hexagonal DyMgPd (P$\bar{6}$2m), hydrogen interstitial (H$_{i}$) by r2SCAN (remark: 4f moments left out) -> H binding energy (one added atom) 0.45 eV, effective volume of one added hydrogen atom 3.2 Å^3, Δμ$_{tot}$ of the cell upon incorporation of a single H atom 0.00 Bohr magnetons